With GGA-PBEsol, we obtain for gamma-Nb4N3 in I4/mmm a unit cell volume (Z = 2) of 163.0 Å³.
With r²SCAN+rVV10, we obtain for Ti$_2$LaSrO$_6$ in I$\bar{4}$2m, No. 121 a volume of the unit cell of 238.9 Å³, a number of atoms in the cell of 20 and a volume per atom of 11.94 Å³.
Calculations on CoCu$_2$Ge in Pmmn, No. 59 with r²SCAN yield a volume of the conventional unit cell of 95.92 Å³ and a number of formula units Z of 2.
Calculations on PdZn$_4$Sr in P$\bar{6}$m2, No. 187 with vdW-DF2 yield a volume of the conventional unit cell of 127.3 Å³, a number of atoms in the cell of 6 and a volume per atom of 21.21 Å³.